In2SbAs (space group P-4m2); r²SCAN+rVV10; volume of the unit cell (4 atoms): 125.3 Å³; volume per atom: 31.32 Å³
GaSc3N4 (space group Imm2); r²SCAN; unit cell volume: 206.8 Å³; number of formula units Z: 2; volume per atom: 12.92 Å³
Yb2AgPtSb2 (space group P-4m2); PET-OMat-S (machine-learned potential); volume of the unit cell (6 atoms): 146.0 Å³
LaNi2Zn5 (space group Immm); r²SCAN; volume of the conventional unit cell: 260.1 Å³; number of atoms in the cell: 16
Nb2O5 (niobium pentoxide) (space group I4/mmm); LDA; unit cell volume: 258.6 Å³; number of formula units Z: 2
KCuH2 (space group I-42d); HSE12+SOC; unit cell volume (16 atoms): 219.5 Å³; volume per atom: 13.72 Å³
HfZr (space group R-3m); SCAN; unit cell volume (hexagonal axes, 6 atoms): 134.5 Å³
KNaMg2Ge4O10F2 (space group C2/m); SevenNet-l3i5 (machine-learned potential); volume of the conventional unit cell: 566.0 Å³; number of formula units Z: 2
VCuAl (space group P4/nmm); PBEsol; cell volume: 78.54 Å³; number of atoms in the cell: 6
Zn4Ag3 (space group I4/mmm); PBEsol (remark: doubtful: it relaxed to a cell whose proportions differ from the given one's by over 8%); volume of the unit cell: 209.7 Å³; number of formula units Z: 2; volume per atom: 14.98 Å³
VTaO4 (space group Cmmm); PBEsol; volume of the conventional unit cell: 130.4 Å³; number of formula units Z: 2
MnPS3 (manganese phosphorus trisulfide) (space group C2/m); revPBE+D3 (remark: D3 may have made this false); unit cell volume: 373.2 Å³; number of formula units Z: 4